Simulation summary

When RuY2 (P-62m, no. 189) is calculated with r2SCAN, the reflectance at 450 nm is 58 %, the reflectance at 550 nm is 56 %, the reflectance at 633 nm is 54 % and the reflectance at 650 nm is 54 %.

When BiZnO2I (P21/m) is calculated with r²SCAN+rVV10, the electron mass 4° off the a-axis is 0.54 m_0, the electron effective mass along a direction 4° from the reciprocal axis c* is 0.90 m_0 and the effective electron mass in the b direction is 1.1 m_0.